Computed values

Task: estimate the PET-OMat-S+D3(BJ) (machine-learned potential) result for Ba3 Ca1 Se4 in Cmmm.
Answer: unit cell volume 534.6 Å³ and number of formula units Z 2

Task: estimate the r²SCAN result for B1 Be1 Hf1 in P6̄m2.
Answer: unit cell volume (Z = 1) 33.72 Å³ and volume per atom 11.24 Å³

Task: estimate the LAK result for Au2 Nb2 V1 in I4/mmm.
Answer: unit cell volume 178.0 Å³ and number of formula units Z 2

Q: What does r²SCAN give for Co1 Fe6 Ni1 in Cmmm?
A: The unit cell volume (Z = 2) is 183.7 Å³.

Q: What does PBE give for alpha-Sn in Fd-3m?
A: The unit cell volume is 294.8 Å³ and the number of atoms in the cell is 8.

Q: What does r²SCAN give for Al1 Ba1 Cu1 S7 Si2 in P3₁?
A: The unit cell volume is 790.9 Å³ and the number of formula units Z is 3.

Q: What does non-SCC DFTB (tight binding) give for α-quartz silica in P3₂21?
A: The unit cell volume (Z = 3) is 110.7 Å³.

Task: estimate the r²SCAN result for Li1 O6 Pb2 Sc1 in R3.
Answer: unit cell volume (hexagonal axes) 376.6 Å³ and number of atoms in the cell 30

Task: estimate the LDA result for rhombohedral Sb2Se3 in R-3m.
Answer: unit cell volume (hexagonal axes) 383.9 Å³ and number of formula units Z 3

Q: What does r²SCAN+rVV10 give for C₁₅H₁₁NS in Cmc2₁?
A: The unit cell volume (Z = 4) is 1104 Å³ and the volume per atom is 9.860 Å³.

Q: What does r²SCAN give for Ag1 Ir2 Sn2 in P3̄m1?
A: The unit cell volume is 94.95 Å³ and the number of formula units Z is 1.

Q: What does HSE06 give for cubic indium germanate?
A: The unit cell volume is 917.8 Å³ and the number of atoms in the cell is 88.

Task: estimate the r²SCAN+SOC result for B4 In1 Zr3 in Pmmm.
Answer: unit cell volume (Z = 1) 105.3 Å³ and volume per atom 13.17 Å³

Task: estimate the PET-OMat-S (machine-learned potential) result for MgNi2Al in P4/mmm.
Answer: unit cell volume (Z = 1) 52.13 Å³ and volume per atom 13.03 Å³

Task: estimate the r²SCAN+D3 result for Hf2 Te1 in P4/nmm.
Answer: unit cell volume (Z = 2) 145.6 Å³

Q: What does PBE give for Mg1 Zn1 in Fd3̄m?
A: The unit cell volume is 288.1 Å³, the number of formula units Z is 8 and the volume per atom is 18.01 Å³.